First-principles data

MgTaRu2 [Fm-3m] by LAK → electronic density of states near the Fermi level (within about 0.4 eV) 0.699 states/eV per atom
SrSnP [P4/nmm], (100) surface, ending in SrSnP over SrSnP by r2SCAN+rVV10 → vacuum work function 3.56 eV
Br6 I3 K1 Rb2 [C2/m] by LDA (VWN) → calculated minimum vertical band gap 1.733 eV
In3 S1 Se1 [P2/m] by r2SCAN+SOC → E_form -0.49 eV/atom